{"formula": "RbZn(HSeO₃)₂Cl", "sg": "P2/c, no. 13", "xc": "DFT-r2SCAN", "rubidium electric field gradient (Vzz) [×10²¹ V/m²]": -3.11, "η of the EFG at Rb": 0.83, "magnitude of CQ(Rb) [MHz]": 10.0, "highest NQR transition frequency for Rb [MHz]": 5.55, "zinc electric field gradient (Vzz) [×10²¹ V/m²]": 2.80, "η of the EFG at Zn": 0.84}